Calculated properties

| crystal | space group | method | result |
|---|---|---|---|
| Al1 Pb1 Ti6 | P-6m2 | PBEsol | unit-cell volume (Z = 1) 136.4 Å³ |
| H1 Mn1 O4 Sr2 | P2_1 | r²SCAN+rVV10 | unit cell volume (Z = 2) 195.8 Å³; volume per atom 12.24 Å³ |
| La1 Ni1 | Cmcm | PBE | volume of the conventional unit cell (Z = 4) 184.6 Å³ |
| Al4 As4 Mg1 S1 | R3m | r2SCAN | volume of the conventional unit cell (hexagonal axes) 685.8 Å³; number of atoms in the cell 30 |